DFT results

## monoclinic CoBa2Si2O7, at 600 kelvin
r2SCAN+U results
frequency below which heat is carried (50%): 49 cm-1
frequency below which heat is carried (90%): 234 cm-1

## ScAgP2O7 [C2], at 600 kelvin
r²SCAN results
frequency below which heat is carried (50%): 119 cm-1
frequency below which heat is carried (90%): 519 cm-1

## SnCa3H2 [Cmcm], at 300 kelvin
r²SCAN results
frequency below which heat is carried (50%): 48 cm-1
frequency below which heat is carried (90%): 179 cm-1

## TiS [P-6m2], at 600 K
r²SCAN results
frequency below which heat is carried (50%): 188 cm-1
frequency below which heat is carried (90%): 270 cm-1

## Sc2Ba3O5S [P4/mmm], at 600 kelvin
r²SCAN results
frequency below which heat is carried (50%): 84 cm-1
frequency below which heat is carried (90%): 366 cm-1

## HoPS [Pnma], at 300 kelvin
r²SCAN results
frequency below which heat is carried (50%): 70 cm-1
frequency below which heat is carried (90%): 152 cm-1

## SrMg2P2O8 [P-3], at 300 kelvin
r²SCAN results
frequency below which heat is carried (50%): 62 cm-1
frequency below which heat is carried (90%): 241 cm-1

## La3NS3 [Pnma], at 300 kelvin
r²SCAN results
frequency below which heat is carried (50%): 49 cm-1
frequency below which heat is carried (90%): 132 cm-1

## MnCuAg2O4 [P2/m], at 300 kelvin
r2SCAN+U results
frequency below which heat is carried (50%): 92 cm-1
frequency below which heat is carried (90%): 257 cm-1

## K2NaInAs2 [Ibam], at 300 K
r2SCAN+rVV10 results
frequency below which heat is carried (50%): 38 cm-1
frequency below which heat is carried (90%): 105 cm-1

## ordered In0.25Al0.75Sb [P-43m], at 600 kelvin
r2SCAN+rVV10 results
frequency below which heat is carried (50%): 37 cm-1
frequency below which heat is carried (90%): 91 cm-1

## NiCoSi4 [P4/mmm], at 300 kelvin
r²SCAN results
frequency below which heat is carried (50%): 144 cm-1
frequency below which heat is carried (90%): 297 cm-1